Computed values

Calculations on Y3Cu2Ga7 in Cmmm, No. 65 with r2SCAN yield a states at the Fermi level per eV per atom of its element (Y 4d) of 0.69, a states at the Fermi level per eV per atom of its element (Cu 3d) of 0.13, a states at the Fermi level per eV per atom of its element (Ga 4s) of 0.041 and a states at the Fermi level per eV per atom of its element (Ga 4p) of 0.26.

With r2SCAN, we obtain for Sc4P3Se in Cmmm, No. 65 a states at the Fermi level per eV per atom of its element (Sc 3d) of 0.36, a states at the Fermi level per eV per atom of its element (P 3p) of 0.056 and a states at the Fermi level per eV per atom of its element (Se 4p) of 0.049.

With r2SCAN, we obtain for TiNb3Ga2C2 in P3m1, No. 156 a states at the Fermi level per eV per atom of its element (Ti 3d) of 0.62, a states at the Fermi level per eV per atom of its element (Nb 4d) of 0.60, a states at the Fermi level per eV per atom of its element (Ga 4s) of 0.005, a states at the Fermi level per eV per atom of its element (Ga 4p) of 0.13 and a states at the Fermi level per eV per atom of its element (C 2p) of 0.052.

With r2SCAN, we obtain for PdCu2Ag in Cmmm a states at the Fermi level per eV per atom of its element (Pd 4d) of 0.22, a states at the Fermi level per eV per atom of its element (Cu 3d) of 0.11 and a states at the Fermi level per eV per atom of its element (Ag 4d) of 0.028.

With r2SCAN, we obtain for Ba2Ir3PtSb4 in P-4m2 a states at the Fermi level per eV per atom of its element (Ba 5d) of 0.41, a states at the Fermi level per eV per atom of its element (Ir 5d) of 0.60, a states at the Fermi level per eV per atom of its element (Pt 5d) of 0.41, a states at the Fermi level per eV per atom of its element (Sb 5s) of 0.031 and a states at the Fermi level per eV per atom of its element (Sb 5p) of 0.38.

Calculations on LaMgAl in Imma, No. 74 with r2SCAN yield a states at the Fermi level per eV per atom of its element (La 5d) of 0.74, a states at the Fermi level per eV per atom of its element (La 4f) of 0.081 and a states at the Fermi level per eV per atom of its element (Al 3p) of 0.30.

Calculations on Ba2PdOsO6 in C2/m, No. 12 with r2SCAN yield a states at the Fermi level per eV per atom of its element (Ba 5d) of 0.013, a states at the Fermi level per eV per atom of its element (Pd 4d) of 0.040, a states at the Fermi level per eV per atom of its element (Os 5d) of 0.24 and a states at the Fermi level per eV per atom of its element (O 2p) of 0.041.

With r2SCAN, we obtain for La2Ni3CuSi4 in P-4m2, No. 115 a states at the Fermi level per eV per atom of its element (La 5d) of 0.59, a states at the Fermi level per eV per atom of its element (La 4f) of 0.076, a states at the Fermi level per eV per atom of its element (Ni 3d) of 0.43, a states at the Fermi level per eV per atom of its element (Cu 3d) of 0.13 and a states at the Fermi level per eV per atom of its element (Si 3p) of 0.33.

Calculations on Pd8SiSb2 in C2/m, No. 12 with r2SCAN yield a states at the Fermi level per eV per atom of its element (Pd 4d) of 0.20, a states at the Fermi level per eV per atom of its element (Si 3p) of 0.23, a states at the Fermi level per eV per atom of its element (Sb 5s) of 0.055 and a states at the Fermi level per eV per atom of its element (Sb 5p) of 0.37.

Calculations on Ca2GaGe in P2_1/m, No. 11 with r2SCAN yield a states at the Fermi level per eV per atom of its element (Ca 3d) of 0.31, a states at the Fermi level per eV per atom of its element (Ga 4s) of 0.013, a states at the Fermi level per eV per atom of its element (Ga 4p) of 0.52, a states at the Fermi level per eV per atom of its element (Ge 4s) of 0.006 and a states at the Fermi level per eV per atom of its element (Ge 4p) of 0.25.

Calculations on PdPtTe3 in R-3 with r2SCAN+rVV10 yield a states at the Fermi level per eV per atom of its element (Pd 4d) of 0.40, a states at the Fermi level per eV per atom of its element (Pt 5d) of 0.24, a states at the Fermi level per eV per atom of its element (Te 5s) of 0.039 and a states at the Fermi level per eV per atom of its element (Te 5p) of 0.43.

Calculations on NiAgAl2 in P4/mmm with r2SCAN yield a states at the Fermi level per eV per atom of its element (Ni 3d) of 0.28, a states at the Fermi level per eV per atom of its element (Ag 4d) of 0.035 and a states at the Fermi level per eV per atom of its element (Al 3p) of 0.21.

Calculations on MgNi6In6 in Immm, No. 71 with r2SCAN yield a states at the Fermi level per eV per atom of its element (Ni 3d) of 0.46, a states at the Fermi level per eV per atom of its element (In 5s) of 0.065 and a states at the Fermi level per eV per atom of its element (In 5p) of 0.30.

Calculations on Ca8Pd5Au in I-4 with r2SCAN yield a states at the Fermi level per eV per atom of its element (Ca 3d) of 0.34, a states at the Fermi level per eV per atom of its element (Pd 4d) of 0.057 and a states at the Fermi level per eV per atom of its element (Au 5d) of 0.024.

With r2SCAN, we obtain for Nb4VMn5 in P4/mmm a states at the Fermi level per eV per atom of its element (Nb 4d) of 0.48, a states at the Fermi level per eV per atom of its element (V 3d) of 0.33 and a states at the Fermi level per eV per atom of its element (Mn 3d) of 0.51.

Calculations on Ca3Ag2Al4 in C2/m, No. 12 with r2SCAN yield a states at the Fermi level per eV per atom of its element (Ca 3d) of 0.36, a states at the Fermi level per eV per atom of its element (Ag 4d) of 0.046 and a states at the Fermi level per eV per atom of its element (Al 3p) of 0.52.